First-principles data

We ran DFT (LDA) on pyrochlore Ge2Lu2O7 and found that its total spin moment per formula unit is 0.00 μB.
When IrMnO4 (space group Cmmm, #65) is calculated with RPBE (remark: not the ground state), the total spin moment per formula unit is 2.40 μB.